Simulation summary

When orthorhombic potassium bismuth arsenide (K₂BiAs) in P2₁2₁2₁ is calculated with r2SCAN+rVV10, the density ρ is 4.27 g cm⁻³, the E_hull (compound itself excluded from the hull) is 10 meV atom⁻¹ and the cohesive energy per atom is 2.39 eV atom⁻¹. We ran DFT-r2SCAN on orthorhombic strontium gallate (SrGa₂O₄) in Pnma and found that its density ρ is 6.28 g cm⁻³, its E_hull (compound itself excluded from the hull) is 101 meV atom⁻¹ and its cohesive energy per atom is 5.05 eV atom⁻¹. In experiments on FeIr3 (Pm-3m), the density is 19.3 g/cm³ (chengdeite, X-ray density). We ran DFT-r2SCAN on cubic Fe-Ir compound FeIr₃ in Pm3̄m and found that its density ρ is 19.05 g cm⁻³, its E_hull (compound itself excluded from the hull) is 31 meV atom⁻¹, its cohesive energy per atom is 6.59 eV atom⁻¹ and its Fermi-level density of states is 0.93 per eV per atom. When orthorhombic rubidium gold sulfide (RbAuS) in Cmcm is calculated with r2SCAN+rVV10, the density ρ is 6.04 g cm⁻³, the E_hull (compound itself excluded from the hull) is -29 meV atom⁻¹ and the cohesive energy per atom is 3.43 eV atom⁻¹. When trigonal Tl₂BO₄F in P3̄m1 is calculated with r2SCAN+rVV10, the density ρ is 6.18 g cm⁻³ and the cohesive energy per atom is 4.18 eV atom⁻¹. When Sr2Cu2Ga in P-3m1 is calculated with DFT-r2SCAN, the density ρ is 4.42 g cm⁻³, the E_hull (compound itself excluded from the hull) is 14 meV atom⁻¹, the cohesive energy per atom is 3.07 eV atom⁻¹ and the Fermi-level density of states is 0.53 per eV per atom. When cubic scandium aluminum tin boride (Sc₆AlSnB₂) in Fm3̄m is calculated with DFT-PBE, the density ρ is 3.61 g cm⁻³, the E_hull (compound itself excluded from the hull) is 82 meV atom⁻¹, the cohesive energy per atom is 4.84 eV atom⁻¹ and the Fermi-level density of states is 0.51 per eV per atom. When L10 NiPd is calculated with DFT-PBE, the density ρ is 10.34 g cm⁻³, the E_hull (compound itself excluded from the hull) is 31 meV atom⁻¹, the cohesive energy per atom is 4.20 eV atom⁻¹ and the Fermi-level density of states is 1.73 per eV per atom. We ran DFT-r2SCAN on orthorhombic FeAsP in Pmn2₁ and found that its density ρ is 6.50 g cm⁻³, its E_hull (compound itself excluded from the hull) is 31 meV atom⁻¹ and its cohesive energy per atom is 3.91 eV atom⁻¹. In experiments on LiAg (CsCl type, Pm-3m), the density is 5.99 g/cm³. We ran DFT-r2SCAN on orthorhombic Li-Ag compound LiAg in Pmmn and found that its density ρ is 5.83 g cm⁻³, its cohesive energy per atom is 2.36 eV atom⁻¹ and its Fermi-level density of states is 0.289 per eV per atom. Measurements on NaFeO2 (phase not stated) find a density of 4.05 g/cm³. When orthorhombic sodium ferrite (NaFeO₂) in Cmc2₁ is calculated with r2SCAN+U, the density ρ is 3.61 g cm⁻³. We ran DFT-r2SCAN on orthorhombic lanthanum cerium oxide (La₂CeO₅) in Pbam and found that its density ρ is 7.06 g cm⁻³, its E_hull (compound itself excluded from the hull) is 28 meV atom⁻¹ and its cohesive energy per atom is 6.92 eV atom⁻¹. When trigonal thorium ruthenium iodide (ThRuI) in P3̄m1 is calculated with r2SCAN+rVV10, the density ρ is 8.31 g cm⁻³, the E_hull (compound itself excluded from the hull) is 48 meV atom⁻¹, the cohesive energy per atom is 5.70 eV atom⁻¹ and the Fermi-level density of states is 0.49 per eV per atom. We ran DFT-r2SCAN on Co2ZnGe in Fm-3m and found that its density ρ is 9.22 g cm⁻³, its cohesive energy per atom is 3.73 eV atom⁻¹ and its Fermi-level density of states is 0.34 per eV per atom. When BiO(NO3) (phase not stated) is measured, the density is 4.93 g/cm³ (298 K). When monoclinic bismuthyl nitrate (BiO(NO₃)) in Cm is calculated with r2SCAN+rVV10, the density ρ is 6.22 g cm⁻³, the E_hull (compound itself excluded from the hull) is 116 meV atom⁻¹ and the cohesive energy per atom is 3.82 eV atom⁻¹. When hexagonal CaCN₃H₃ in P6̄ is calculated with r2SCAN+rVV10, the density ρ is 2.07 g cm⁻³, the E_hull (compound itself excluded from the hull) is 71 meV atom⁻¹ and the cohesive energy per atom is 4.55 eV atom⁻¹.